Calculated properties

According to DFT-r2SCAN, Ag$_2$HgBr$_2$I$_2$ in P1, No. 1 has a unit cell volume (7 atoms) of 246.0 Å³.

At the DFT-PBEsol level, ZrTiSe$_4$ in C2/m, No. 12 shows a unit cell volume of 561.9 Å³ and a number of formula units Z of 4.

At the DFT-r2SCAN level, molybdenum monoxide in P2$_1$/m, No. 11 shows a unit cell volume of 146.2 Å³, a number of formula units Z of 6 and a volume per atom of 12.18 Å³.

According to DFT-PBEsol, Rb$_2$Ti$_3$O$_7$ in R-3m, No. 166 has a unit cell volume (hexagonal axes, Z = 3) of 604.1 Å³ and a volume per atom of 16.78 Å³.

At the MACE-MPA-0 (machine-learned potential) level, TaTi$_2$Fe in Ama2, No. 40 (remark: doubtful: it relaxed to a cell whose proportions differ from the given one's by over 8%) shows a unit cell volume of 245.1 Å³, a number of atoms in the cell of 16 and a volume per atom of 15.32 Å³.

According to DFT-r2SCAN, Mo2Mn2Fe2Si5 in Ibam has a unit cell volume of 541.2 Å³ and a number of formula units Z of 4.

According to DFT-r2SCAN, Zn4Be3Si3O13 in P-43n has a unit cell volume of 499.1 Å³ and a number of formula units Z of 2.

According to DFT-r2SCAN, SrCuIn$_3$ in I4mm, No. 107 has a unit cell volume (10 atoms) of 248.3 Å³.

At the DFT-PBEsol level, Cd$_2$In$_2$O$_5$ in R3m, No. 160 shows a unit cell volume (hexagonal axes) of 394.5 Å³ and a number of atoms in the cell of 27.

According to DFT-r2SCAN, Tl$_2$TiNb$_{12}$O$_{33}$ in Cmmm, No. 65 has a unit cell volume (96 atoms) of 1434 Å³.

According to r²SCAN+rVV10, YBiO in P2/m has a unit cell volume of 1590 Å³, a number of atoms in the cell of 72 and a volume per atom of 22.09 Å³.

At the MACE-MPA-0+D3(BJ) (machine-learned potential) level, ZrTiTe$_4$Br$_4$ in C2, No. 5 shows a unit cell volume of 580.1 Å³ and a number of formula units Z of 2.